First-principles data

1. rhombohedral TiAlO3 (space group R-3): MACE-MPA-0 (machine-learned potential) lowest optical phonon frequency at Γ (imaginary shown as negative) 177.5 cm-1
2. rhombohedral Pb2Si3C4Ge (space group R3m), at p = 6 GPa: PET-OMat-S (machine-learned potential) lowest optical phonon frequency at Γ (imaginary shown as negative) 47.63 cm-1
3. Pb4MgTeSe4 (space group I4/m), on the lattice of Pb4CdTeSe4: r²SCAN lowest optical phonon frequency at Γ (imaginary shown as negative) 19.30 cm-1
4. cubic Cs2NaZnF6 (space group Fm-3m), at p = 4 GPa: HSEsol lowest optical phonon frequency at Γ (imaginary shown as negative) -342.6 cm-1
5. rhombohedral MgGeN2 (space group R-3m): PET-MAD-S 1.6 (machine-learned potential) lowest optical phonon frequency at Γ (imaginary shown as negative) 167.0 cm-1
6. W3Ge5As (space group C2), on the lattice of Ta3Ge5As: r²SCAN lowest optical phonon frequency at Γ (imaginary shown as negative) 75.15 cm-1
7. hexagonal HfAg2 (space group P6/mmm): HSE lowest optical phonon frequency at Γ (imaginary shown as negative) 51.63 cm-1
8. Cr2Pt3 (space group I4/mmm): SevenNet-l3i5 (machine-learned potential) lowest optical phonon frequency at Γ (imaginary shown as negative) 54.44 cm-1
9. trigonal Hf3ZrAl2 (space group P-3m1): GGA-PBEsol lowest optical phonon frequency at Γ (imaginary shown as negative) 76.33 cm-1, e-ph resistivity at 300 K (I ∥ ab) 50.36 micro-ohm cm, ρph(300 K) along c 37.65 micro-ohm cm, electron-phonon coupling strength λ 0.600, mean free path le of conduction electrons at 300 K 2.860 nm
10. tetragonal Lu2PdAg (space group P4/mmm), uniaxial [110] strain of +0.5%: GGA-PBEsol lowest optical phonon frequency at Γ (imaginary shown as negative) 68.93 cm-1
11. orthorhombic CaMgNb2B8 (space group Immm): r²SCAN lowest optical phonon frequency at Γ (imaginary shown as negative) 187.1 cm-1
12. monoclinic Zn5S2SeTe2 (space group Cm), (001) in-plane biaxial strain of -1%: r²SCAN lowest optical phonon frequency at Γ (imaginary shown as negative) 51.21 cm-1